DFT results

formula, symmetry, theory, result
CdPt3, Pm-3m, r2SCAN, unit cell volume 64.16 Å³; number of formula units Z 1
B1 lanthanum monophosphide, -, PBEsol, unit cell volume (8 atoms) 213.5 Å³
hexagonal lanthanum oxysulphide, P-3m1, r2SCAN, unit cell volume (Z = 1) 99.01 Å³
F3K3O3Te, R3, r2SCAN+rVV10, unit cell volume (hexagonal axes) 500.7 Å³; number of atoms in the cell 30
FeMn2PtZn4, Pmmm, PBEsol, unit cell volume (Z = 1) 104.6 Å³
GePd2Si3Ti4, Amm2, HSEsol, unit cell volume 289.9 Å³; number of formula units Z 2; volume per atom 14.49 Å³
As5Ga2In4P, C2, SevenNet-0 (machine-learned potential), unit cell volume 647.2 Å³; number of atoms in the cell 24
C3NbTa2, P-6m2, PBE, unit cell volume 69.66 Å³; number of formula units Z 1
zinc fluoroberyllate (ZnBeF4), I41/amd, r2SCAN, unit cell volume 237.1 Å³; number of formula units Z 4
Cd4S2SnTe3, I4mm, PBEsol, unit cell volume (20 atoms) 504.1 Å³
HfO8Ti2Zr, I-4, LDA, unit cell volume (24 atoms) 247.0 Å³
Al2Pd, Fm-3m, PET-OMAD-S (machine-learned potential), unit cell volume (12 atoms) 204.3 Å³; volume per atom 17.03 Å³
Ca2LaNbO6, I4/m, MACE-MPA-0 (machine-learned potential), unit cell volume (20 atoms) 298.4 Å³; volume per atom 14.92 Å³
TiVGe, I4/mmm, r2SCAN, unit cell volume 179.7 Å³; number of formula units Z 4
CoTaTi2, Ama2, SevenNet-0 (machine-learned potential), unit cell volume 242.9 Å³; number of formula units Z 4
hexagonal samarium sesquioxide, P-3m1, r2SCAN, unit cell volume 73.40 Å³; number of formula units Z 1; volume per atom 14.68 Å³
Sr4Au3Sn, Pmm2, PET-OMat-S (machine-learned potential), unit cell volume 252.5 Å³; number of atoms in the cell 8
ScGaN2, C2/m, PBE, unit cell volume 258.3 Å³; number of atoms in the cell 24
SmFe6Ge6, Cmcm, PBE, unit cell volume 748.8 Å³; number of formula units Z 4
LaPt4Si, P6/mmm, r2SCAN, unit cell volume (Z = 2) 218.2 Å³; volume per atom 18.18 Å³
N2NbZr, P-6m2, PBE, unit cell volume 45.46 Å³; number of formula units Z 1
Co3O4Zn, I-42m, r2SCAN+U, unit cell volume 190.1 Å³; number of atoms in the cell 16
Lu2AlGaB8, Amm2, r2SCAN, unit cell volume 238.6 Å³; number of atoms in the cell 24
TaNbP2, P3m1, PBEsol, unit cell volume (4 atoms) 75.07 Å³
CoMnSc, Imma, r2SCAN, unit cell volume (Z = 4) 180.4 Å³; volume per atom 15.03 Å³
AsCu2O5, Pnnm, r2SCAN, unit cell volume (Z = 4) 408.3 Å³
Ag2CuSn3, R-3c, HSEsol, unit cell volume (hexagonal axes) 757.7 Å³; number of formula units Z 6
LiAuTe, F-43m, PBEsol, unit cell volume (12 atoms) 262.7 Å³; volume per atom 21.89 Å³
AlN2P, P-6m2, PBE+D3(BJ), unit cell volume 48.76 Å³; number of formula units Z 1
GeN2TeTiZr5, Pmmn, PBEsol, unit cell volume 331.6 Å³; number of atoms in the cell 20
antifluorite Li2S, Fm-3m, PBEsol, unit cell volume (Z = 4) 180.8 Å³
Hg2InKO4, C2/m, r2SCAN, unit cell volume (16 atoms) 293.3 Å³